Formula & Space group & System & Theory & Remark & Result \\
\hline
tetragonal CaAl$_{2}$Se$_{4}$ & I422 & - & r2SCAN+rVV10 & - & elastic constant (C11) 50.3 GPa; elastic constant (C12) 33.7 GPa; elastic constant (C13) 20.6 GPa; elastic constant (C33) 124 GPa; elastic constant (C44) 26.7 GPa; elastic constant (C66) 23.1 GPa \\
hexagonal Sc$_{3}$Zr$_{3}$RhTe$_{2}$ & P$\bar{6}$2m & - & DFT-r2SCAN & - & unscreened plasma energy of free electrons 2.75 eV; least unscreened plasma energy over polarisations 1.24 eV; lowest plasmon 15.81 eV; plasmonic quality −ε1/ε2 at 633 nm 0.07; sunlight absorbed by an opaque piece 43 %; daylight through a 10 nm film 24 % \\
tetragonal FeCo$_{2}$Ga$_{4}$ & I4/mmm & - & BEEF-vdW & - & density of states within about 0.4 eV of the Fermi level 0.602 states/eV per atom; largest spin moment on one atom 0.000 μB \\
L12 Pt$_{3}$Sn & - & biaxial ε$_{∥}$ = +0.5%, (111) plane & MACE-MPA-0 (machine-learned potential) & - & lowest optical phonon at the zone centre (negative if imaginary) 78.84 cm⁻¹ \\
c-zirconium(IV) nitride & I$\bar{4}$3d & N monovacancy, reservoirs: phases into which the host would decompose & r2SCAN with HSE06 band edges & further charges may be stable & formation energy with Fermi level at valence band top (charge +3) -0.36 eV; formation energy with Fermi level at valence band top (charge +2) 0.30 eV; formation energy with Fermi level at valence band top (charge +1) 1.25 eV; formation energy with Fermi level at valence band top (charge 0) 2.80 eV \\
Hf$_{0.741}$Zr$_{0.259}$Se$_{2}$ & P$\bar{3}$m1 & disordered solid solution & r2SCAN+rVV10 & - & volume 25.3 Å³/atom \\
Pd6PbSb & P4/mmm & - & DFT-HSE06 & - & calculated band gap 0.00 eV \\
monoclinic CuMnScSe$_{3}$ & P2$_{1}$/m & - & r2SCAN shifted to the HSE06 gap & - & calculated onset above band gap 0.62 eV; onset of direct absorption at 10 per μm 2.59 eV; direct absorption at 589 nm 2.6 per μm; efficiency of an ideal solar cell 0.5 μm thick by direct absorption 16.4 % \\
Li$_{2}$Te(110) (Fm$\bar{3}$m)/CrN(100) (Fm$\bar{3}$m) interface & - & - & r2SCAN+rVV10 & - & work of separation 0.58 J/m²; shortest distance across 2.09 Å; interface dipole 0.00 eV \\
K2ThI2Br4 & I4/mmm & - & r2SCAN+rVV10 & - & energy above hull 55 meV/atom; cohesive energy 3.69 eV/atom; density 4.15 g/cm³; formation energy with spin-orbit coupling -1.791 eV/atom \\
Sc3PtGa5 & P-62m & (10-10) surface, 5.7 Å film & DFT-r2SCAN & - & density of states within about 0.2 eV of the Fermi level 0.961 states/eV per atom \\
orthorhombic ordered Sr$_{0.5}$Ca$_{0.5}$Al$_{2}$O$_{4}$ & Imm2 & - & DFT-HSE06 & - & calculated widest gap near the Fermi level 6.015 eV; calculated gap between filled and empty levels 6.015 eV \\
trigonal ordered Mg$_{0.375}$Cd$_{0.125}$Zn$_{0.5}$S & P3m1 & - & DFT-r2SCAN & - & lowest optical phonon at the zone centre (negative if imaginary) 29.07 cm⁻¹; mean lattice thermal conductivity at 300 K 9.264 W/(m K); lattice thermal conductivity across the c axis at 300 K 11.39 W/(m K); lattice thermal conductivity along the c axis at 300 K 5.022 W/(m K); mean lattice thermal conductivity at 300 K with a single isotope of each element 9.673 W/(m K) \\
CaMo(BO3)2 & C2/c & - & r2SCAN+U & - & mean field temperature 6.9 K; Curie Weiss temperature -6.2 K \\
Ga4GeSb2Te & Fmm2 & I-42m order & GW (G₀W₀@r2SCAN) & - & calculated band gap 0.85 eV \\
LiLaSe2 & R-3m & - & r2SCAN+rVV10 & - & hole mass (in the ab plane) 2.1 m_e; hole mass (along c) 0.47 m_e \\
Au2ZnAt4 & I-42m & (101) surface, 11.4 Å film & DFT-HSE06 & - & surface ionization energy 5.69 eV \\
rhombohedral InAlSb$_{2}$ & R3m & - & DFT-HSE06 & - & electronic permittivity 11.4; refractive index 3.38; birefringence 0.016; reflectance below the gap 0.296; electronic polarisability 23.6 Å³ per formula unit \\
trigonal U$_{2}$NpO$_{6}$ & P$\bar{3}$m1 & - & r2SCAN+U shifted to the HSE06 gap & - & refractive index at long wavelengths 2.36; electronic permittivity 5.57; refractive index at 589 nm 2.83; birefringence at long wavelengths 0.033; birefringence at 589 nm 0.432; onset of direct absorption at 1 per μm 1.75 eV \\
CdSe(110) (F$\bar{4}$3m)/SiGe(110) (F$\bar{4}$3m) interface & - & - & r2SCAN+rVV10 & - & work of separation 1.16 J/m²; shortest distance across 2.32 Å; interface dipole -0.286 eV \\
monoclinic Cs$_{2}$Cu$_{3}$F$_{8}$ & C2/m & - & DFT-r2SCAN & - & electron density of states mass 19 m_e; effective density of conduction states at 300 K 2e+21 per cm³; distance to the next conduction band of its spin 0.13 eV; hole density of states mass 25 m_e; effective density of valence states at 300 K 3.1e+21 per cm³; distance to the next valence band of its spin 0.00 eV \\
MgAg2SiS4 & P-42m & - & DFT-r2SCAN & - & formation energy -0.77 eV/atom \\
tetragonal La$_{2}$Pt$_{4}$BiSb$_{3}$ & P$\bar{4}$m2 & - & DFT-r2SCAN & - & volume 23.5 Å³/atom \\
cubic Ti$_{8}$CN$_{7}$ & Fm$\bar{3}$m & at a temperature of 300 K & DFT-r2SCAN & - & frequency below which heat is carried (50%) 151 cm-1; frequency below which heat is carried (90%) 209 cm-1 \\
orthorhombic C$_{5}$H$_{5}$NO$_{2}$ & P2$_{1}$2$_{1}$2$_{1}$ & - & r2SCAN+rVV10 & - & mean Bader basin volume (C) 9.4 Å³; mean Bader basin volume (H) 4.6 Å³; mean Bader basin volume (O) 17.0 Å³; mean Bader basin volume (N) 14.0 Å³ \\
CaPtH6 & F-43m & - & DFT-r2SCAN & - & formation energy -0.48 eV/atom \\
Fm-3m LaSe(100) on I4/mmm Ba2ZrO4(001) & - & - & r2SCAN+rVV10 with HSE06 band edges & this method failed a lab check: a barrier's change between two metals on one substrate & electron barrier 0.148 eV; hole barrier 4.46 eV \\
orthorhombic Pd$_{3}$Pt$_{3}$Ge$_{2}$ & Pmmm & - & DFT-r2SCAN & - & volume 15.0 Å³/atom \\
Ca3Be2TiSi2As6O20 & P-3c1 & - & DFT-r2SCAN & - & electron effective mass 40.00 m_e \\
Hf2MoCr3 & R-3m & - & DFT-r2SCAN & - & mean Bader charge (Hf) 1.25 e; mean Bader charge (Mo) -1.21 e; mean Bader charge (Cr) -0.43 e \\
KLiSe2 & I-42d & - & r2SCAN+rVV10 & - & width of hyperbolic range 1.82 eV; mean interband ε2 from 800 to 2500 nm 0.17 \\
monoclinic Rb$_{2}$CO$_{3}$ (rubidium carbonate) & P2$_{1}$/c & - & DFT-r2SCAN & - & mean Bader basin volume (Rb) 25.5 Å³; mean Bader basin volume (C) 3.6 Å³; mean Bader basin volume (O) 17.3 Å³ \\